orthorhombic LiAlS3O6Cl4 in Pnma was studied in r2SCAN+rVV10, where its shear modulus equals 5.3 GPa, its Young's modulus equals 13.9 GPa, its Poisson ratio equals 0.32, its density equals 2.07 g/cm³, its hydrostatic bulk modulus equals 12.5 GPa and its universal anisotropy index equals 3.1.

Within r2SCAN meta-GGA, hexagonal HfCo6Ge6 in P6/mmm is found to have a shear modulus of 110 GPa, a Young's modulus of 277 GPa, a Poisson ratio of 0.26, a density of 9.64 g/cm³, a hydrostatic bulk modulus of 189 GPa and a universal anisotropy index of 0.18.

Within r2SCAN meta-GGA, tetragonal Hf4NbN4 in I4/m is found to have a shear modulus of 152 GPa, a Young's modulus of 380 GPa, a Poisson ratio of 0.25, a density of 12.7 g/cm³, a hydrostatic bulk modulus of 254 GPa and a universal anisotropy index of 0.11.

Within r2SCAN meta-GGA, Ba3SrTa2O9 in P63/m is found to have a shear modulus of 38.7 GPa, a Young's modulus of 102 GPa, a Poisson ratio of 0.31, a density of 6.74 g/cm³, a hydrostatic bulk modulus of 88.6 GPa and a universal anisotropy index of 0.22.

monoclinic Co2Ni6Ir in C2/m was studied in r2SCAN meta-GGA, where its shear modulus equals 102 GPa, its Young's modulus equals 267 GPa, its Poisson ratio equals 0.31, its density equals 11 g/cm³, its hydrostatic bulk modulus equals 228 GPa and its universal anisotropy index equals 1.5.

Within r2SCAN+U+rVV10, tetragonal FeSbO4 in I41md is found to have a shear modulus of 103 GPa and a Young's modulus of 266 GPa.

tetragonal Zr3Ge in P42/n was studied in r2SCAN meta-GGA, where its shear modulus equals 57.0 GPa, its Young's modulus equals 147 GPa, its Poisson ratio equals 0.29, its density equals 6.81 g/cm³, its hydrostatic bulk modulus equals 116 GPa and its universal anisotropy index equals 0.08.

Within r2SCAN+rVV10, cubic CaIn2O4 in Fd-3m is found to have a shear modulus of 40 GPa and a Young's modulus of 109 GPa.

Within r2SCAN meta-GGA, monoclinic Sr3PtGa3 in C2/m is found to have a shear modulus of 18.1 GPa, a Young's modulus of 47.4 GPa, a Poisson ratio of 0.31, a density of 5.78 g/cm³, a hydrostatic bulk modulus of 40.7 GPa and a universal anisotropy index of 0.81.

Ba2CaCrO6 in Fm-3m was studied in r2SCAN meta-GGA, where its shear modulus equals 64.5 GPa, its Young's modulus equals 165 GPa, its Poisson ratio equals 0.28, its density equals 5.56 g/cm³, its hydrostatic bulk modulus equals 125 GPa and its universal anisotropy index equals 0.08.

Within r2SCAN meta-GGA, FeNi12Si3 in P4/mmm is found to have a shear modulus of 114 GPa, a Young's modulus of 295 GPa, a Poisson ratio of 0.29, a density of 8.33 g/cm³, a hydrostatic bulk modulus of 232 GPa and a universal anisotropy index of 0.46.

tetragonal V6IrSi in P-4m2 was studied in r2SCAN meta-GGA, where its shear modulus equals 117 GPa and its Young's modulus equals 301 GPa.

tetragonal V14MoRu in P4/mmm was studied in r2SCAN meta-GGA, where its shear modulus equals 46.3 GPa, its Young's modulus equals 129 GPa, its Poisson ratio equals 0.39, its density equals 7.06 g/cm³ and its hydrostatic bulk modulus equals 192 GPa.

Within r2SCAN meta-GGA, tetragonal CrRu2Zn2 in I4/mmm is found to have a shear modulus of 71.3 GPa, a Young's modulus of 187 GPa, a Poisson ratio of 0.31, a density of 9.63 g/cm³, a hydrostatic bulk modulus of 164 GPa and a universal anisotropy index of 2.4.

orthorhombic RhCuAuIn in Pmmm was studied in r2SCAN meta-GGA, where its shear modulus equals 62.8 GPa, its Young's modulus equals 167 GPa, its Poisson ratio equals 0.33, its density equals 12.7 g/cm³, its hydrostatic bulk modulus equals 161 GPa and its universal anisotropy index equals 0.56.

NdS2 in P21/c was studied in r2SCAN meta-GGA, where its shear modulus equals 43.2 GPa, its Young's modulus equals 110 GPa, its Poisson ratio equals 0.27, its density equals 5.20 g/cm³, its hydrostatic bulk modulus equals 79.5 GPa and its universal anisotropy index equals 0.21. In experiments on NdS2 (tetragonal), the density is 5.34 g/cm³.

tetragonal BaRhZnIn2 in P4/mmm was studied in r2SCAN meta-GGA, where its shear modulus equals 31.0 GPa, its Young's modulus equals 80.1 GPa, its Poisson ratio equals 0.29, its density equals 6.78 g/cm³, its hydrostatic bulk modulus equals 63.4 GPa and its universal anisotropy index equals 3.3.

trigonal Mn2Fe7 in P-3m1 was studied in r2SCAN meta-GGA, where its shear modulus equals 51 GPa.

Within r2SCAN meta-GGA, Y3Zn4Al2 in C2/m is found to have a shear modulus of 53.7 GPa, a Young's modulus of 130 GPa, a Poisson ratio of 0.21, a density of 5.26 g/cm³, a hydrostatic bulk modulus of 73.8 GPa and a universal anisotropy index of 0.49.

monoclinic Ba2Zn(PO4)2 in P21/c was studied in r2SCAN meta-GGA, where its shear modulus equals 22 GPa and its Young's modulus equals 59 GPa.

Within r2SCAN+rVV10, orthorhombic Ti4Ni2As3 in Amm2 is found to have a shear modulus of 85 GPa and a Young's modulus of 219 GPa.

Within r2SCAN meta-GGA, hexagonal LaPt4Cu in P-6m2 is found to have a shear modulus of 60 GPa and a Young's modulus of 161 GPa.

tetragonal La2Zn5Al3 in P-4m2 was studied in r2SCAN meta-GGA, where its shear modulus equals 44.0 GPa, its Young's modulus equals 111 GPa, its Poisson ratio equals 0.26, its density equals 5.72 g/cm³, its hydrostatic bulk modulus equals 76.0 GPa and its universal anisotropy index equals 0.40.

Within r2SCAN meta-GGA, hexagonal Nb7Fe3B8 in P6/mmm is found to have a shear modulus of 182 GPa, a Young's modulus of 443 GPa, a Poisson ratio of 0.21, a density of 7.56 g/cm³, a hydrostatic bulk modulus of 256 GPa and a universal anisotropy index of 0.24.

monoclinic La4NiIn in P21/m was studied in r2SCAN meta-GGA, where its shear modulus equals 10.9 GPa, its Young's modulus equals 29.3 GPa, its Poisson ratio equals 0.35, its density equals 6.60 g/cm³, its hydrostatic bulk modulus equals 31.5 GPa and its universal anisotropy index equals 2.8.

Within r2SCAN meta-GGA, orthorhombic Y3Au in Pnma is found to have a shear modulus of 21.4 GPa, a Young's modulus of 56.5 GPa, a Poisson ratio of 0.32, a density of 6.62 g/cm³, a hydrostatic bulk modulus of 51.1 GPa and a universal anisotropy index of 0.42.

Within r2SCAN+U, monoclinic ScGa2MoO6 in C2/c is found to have a shear modulus of 66.4 GPa, a Young's modulus of 176 GPa, a Poisson ratio of 0.33, a density of 5.27 g/cm³, a hydrostatic bulk modulus of 169 GPa and a universal anisotropy index of 0.21.

Within r2SCAN meta-GGA, rhombohedral BaRhPd2Ga4 in R-3m is found to have a shear modulus of 35.4 GPa, a Young's modulus of 92.9 GPa, a Poisson ratio of 0.31, a density of 7.86 g/cm³, a hydrostatic bulk modulus of 80.3 GPa and a universal anisotropy index of 2.0.

orthorhombic HoMoC2 in Pnma was studied in r2SCAN meta-GGA, where its shear modulus equals 115 GPa and its Young's modulus equals 292 GPa.

Within r2SCAN meta-GGA, hexagonal La2CuZnSi2 in P-6m2 is found to have a shear modulus of 50.6 GPa, a Young's modulus of 126 GPa, a Poisson ratio of 0.25, a density of 5.80 g/cm³, a hydrostatic bulk modulus of 81.9 GPa and a universal anisotropy index of 0.19.

Within r2SCAN+U, triclinic K4Ni3O6 in P1 is found to have a shear modulus of 18.4 GPa, a Young's modulus of 48.2 GPa, a Poisson ratio of 0.31, a density of 3.37 g/cm³, a hydrostatic bulk modulus of 40.8 GPa and a universal anisotropy index of 1.8.

Sc3Au4Ge2 in P-62m was studied in r2SCAN meta-GGA, where its shear modulus equals 34.8 GPa, its Young's modulus equals 95.4 GPa, its Poisson ratio equals 0.37, its density equals 10.6 g/cm³, its hydrostatic bulk modulus equals 121 GPa and its universal anisotropy index equals 0.43.